Simulation summary

double perovskite Ba2ScNbO6 by GGA-PBEsol => volume 13.7 Å³ per atom
TaNb2Ru (space group P4/mmm, tetragonal) by r²SCAN => volume 16.9 Å³ per atom
Ge6SSe2Te3 (space group C2/m, monoclinic), P = 0.5 GPa by PET-OMat-S (machine-learned potential) => volume 24.2 Å³ per atom
HgGe3Si4As2 (space group P-3m1, trigonal) by r2SCAN+rVV10 => volume 23.2 Å³ per atom